Simulation summary

- K3TlPa2Te6 [C2/m]: r2SCAN+rVV10 shifted to the HSE06 gap calculated absorption onset relative to the band gap 0.49 eV, absorption threshold for vertical transitions at α = 10 μm⁻¹ 2.85 eV, α_dir(589 nm) 1.5 per μm, maximum theoretical PV efficiency for a 0.5-micrometer-thick absorber (direct absorption only) 17.3 %